Computed values

Ga2V4O9 (C2/c); r²SCAN+U; energy separation to the next valence band of the same spin 0.00 eV
S2TeZn3 (Cc, monoclinic), mobile electrons; r²SCAN + SOC; (PF/τ)_max (300 K) 1.6 ×10¹⁰ W/(m K² s); (PF/τ)_max (600 K) 4.4 ×10¹⁰ W/(m K² s); (PF/τ)_max (900 K) 7.9 ×10¹⁰ W/(m K² s)
CuLiO (I4/mmm, tetragonal), point defect Cu_{i}; r²SCAN with HSE06 band edges; (+1/0) CTL above the VBM 1.20 eV; (+1/0) CTL below the CBM 1.09 eV; (0/−1) CTL above the VBM 1.84 eV; (0/−1) CTL below the CBM 0.46 eV
Mg3Zn5 (Cmmm); r2SCAN meta-GGA; wavelength of the reflectance dip 720 nm; reflectance R(λ_dip) 83 %